Computed values

Task: estimate the r²SCAN with HSE06 band edges result for Si vacancy in Pr5Si2O8(SeO3)3F (P-1) (site 2i at 0.12 0.72 0.38, in the growth that favours it most).
Answer: formation energy with the Fermi level at midgap 3.43 eV

Q: What does r²SCAN+U give for monoclinic CoMn4O8 (C2/m)?
A: The average Bader volume of Co is 7.4 Å^3, the average Bader volume of Mn is 8.0 Å^3 and the average Bader volume of O is 13.4 Å^3.